## LaRhNiZn (R3m)
TM results
conventional cell volume (hexagonal axes, 12 atoms): 222.5 Å³

## RbGaH4 (I-4m2)
MACE-MPA-0+D3(BJ) (machine-learned potential) results
conventional cell volume (Z = 2): 199.0 Å³

## Zn2SiO4 (I-42d)
r²SCAN results
conventional cell volume (28 atoms): 318.3 Å³

## Ru2GaB (Cmcm)
r²SCAN results
conventional cell volume (Z = 4): 189.0 Å³
volume per atom: 11.81 Å³

## Na4ScPu3S8 (R-3m)
r²SCAN results
conventional cell volume (hexagonal axes): 1099 Å³
number of formula units Z: 3
volume per atom: 22.90 Å³

## Cs3Li3BiSb (R3m)
r²SCAN results
conventional cell volume (hexagonal axes, 24 atoms): 983.0 Å³
volume per atom: 40.96 Å³

## Y3BiSe2 (P-3m1)
r²SCAN results
conventional cell volume (Z = 1): 157.7 Å³

## rocksalt lutetium nitride
LAK results
conventional cell volume: 109.7 Å³
number of atoms in the cell: 8

## Cs2ZnHfTe4 (C2/c)
r²SCAN+rVV10 results
conventional cell volume (64 atoms): 2628 Å³
volume per atom: 41.06 Å³

## Sr3Y2O6 (I4/mmm)
GGA-PBEsol results
conventional cell volume: 368.4 Å³
number of formula units Z: 2

## PbBi3O7 (C222_1)
GGA-PBEsol results
conventional cell volume: 665.6 Å³
number of atoms in the cell: 44

## NaLaHf2S6 (Amm2)
MACE-MPA-0 (machine-learned potential) results
conventional cell volume (Z = 2): 490.8 Å³